DFT results

| formula | space group | theory | unit cell volume (Z = 2) [Å³] |
|---|---|---|---|
| Be2Zn2CdSSe4 | Imm2 | DFT-r2SCAN | 416.8 |